PET-MAD-S 1.6+D3(BJ) (machine-learned potential) predicts that PoSe₂ [C2/m, no. 12] has a cell volume V of 175.5 Å³, a number of atoms in the cell of 6 and a volume per atom of 29.25 Å³.
WC predicts that ThSi2-type BaGe₂ has a cell volume V (Z = 4) of 332.4 Å³.
r²SCAN predicts that LaAuGa₆ [P4/mmm, no. 123] has a cell volume V (8 atoms) of 157.4 Å³.
r²SCAN gives YPt7 [Fm-3m] a cell volume V of 518.7 Å³ and a number of atoms in the cell of 32.
HSE06 predicts that Rb₂AuH [R3̄m, no. 166] has a cell volume V (hexagonal axes, Z = 3) of 429.6 Å³.
PET-OMat-S+D3(BJ) (machine-learned potential) predicts that MgCd₂SSe₂ [Cm, no. 8] has a cell volume V of 317.7 Å³, a number of atoms in the cell of 12 and a volume per atom of 26.47 Å³.
PBEsol gives wurtzite AlN a cell volume V (4 atoms) of 42.14 Å³ and a volume per atom of 10.53 Å³.
r²SCAN predicts that MnFeGa2 [Pmmm] has a cell volume V of 53.92 Å³ and a number of atoms in the cell of 4.
PBEsol gives AuIn₂Sn [P3̄m1, no. 164] a cell volume V of 295.3 Å³ and a number of atoms in the cell of 12.
r2SCAN+D3(BJ) predicts that YBO₂Se [Cmc2₁, no. 36] has a cell volume V (20 atoms) of 383.3 Å³.
PBEsol predicts that CsAgCl2 [P4/nmm] has a cell volume V of 240.0 Å³ and a number of atoms in the cell of 8.
r2SCAN+rVV10 gives Ba2Sb2HF [Pm] a cell volume V of 175.0 Å³ and a number of atoms in the cell of 6.
r²SCAN predicts that Nb₆RhNi [Pm3̄, no. 200] has a cell volume V (8 atoms) of 133.4 Å³.
vdW-DF-cx gives NbW₅IrPt [Pmm2, no. 25] a cell volume V (8 atoms) of 126.4 Å³.
MACE-MPA-0 (machine-learned potential) gives PtNi₄ [I4/m, no. 87] a cell volume V of 119.6 Å³ and a number of formula units Z of 2.
r²SCAN gives Sr₂MgMoO₆ [I4/m, no. 87] a cell volume V of 245.9 Å³, a number of atoms in the cell of 20 and a volume per atom of 12.30 Å³.
r2SCAN+rVV10 gives Na₂SrThBr₈ [P2/m, no. 10] a cell volume V (Z = 1) of 411.4 Å³ and a volume per atom of 34.28 Å³.
HSE06 predicts that Fe₄Al₃ [I4/mmm, no. 139] has a cell volume V (Z = 2) of 186.8 Å³.
PET-OMAD-S (machine-learned potential) predicts that ordered Mg₀.₅Cd₀.₅O [I4̄2d, no. 122] has a cell volume V (16 atoms) of 222.0 Å³.
PET-OMat-S (machine-learned potential) predicts that Te₂MoO₉ [Cmmm, no. 65] has a cell volume V of 359.5 Å³ and a number of formula units Z of 2.
rVV10 predicts that AuGaSeTe [R3m, no. 160] has a cell volume V (hexagonal axes) of 656.4 Å³ and a number of formula units Z of 6.
SevenNet-l3i5 (machine-learned potential) predicts that pyrite-type PtBi₂ [Pa3̄, no. 205] has a cell volume V (Z = 4) of 318.2 Å³.
PBEsol predicts that Ga₂Al₃Sb₅ [Cm, no. 8] has a cell volume V of 580.7 Å³ and a number of formula units Z of 2.
r2SCAN+rVV10 predicts that Hg3AsTeBr [P3] has a cell volume V (6 atoms) of 191.5 Å³.